Calculated properties

* ZrIn2Ga (space group I4/mmm): PET-OMat-S (machine-learned potential) volume of the unit cell 167.5 Å³, number of atoms in the cell 8
* Sc5YN6 (space group C2/m): DFT-PBEsol unit cell volume 281.5 Å³, number of atoms in the cell 24, volume per atom 11.73 Å³